Simulation summary

| Crystal | Space group | Functional | Result |
|---|---|---|---|
| MgCd2Se3 | I-4m2, #119 | PBE+D3(BJ) | conduction-band effective mass 0.11 m0 |
| Na2MnCl4 | P42/mmc | r²SCAN+U | calculated E_g (direct) 4.26 eV |
| YbGa4 | C2/m | r2SCAN meta-GGA | E_f -0.43 eV atom⁻¹ |
| Ag2Ba3O5Br | P4/mmm | r²SCAN+rVV10 | crystal density 6.19 g/cm3; E_coh per atom 4.39 eV atom⁻¹; N(E_F) 0.14 per eV per atom |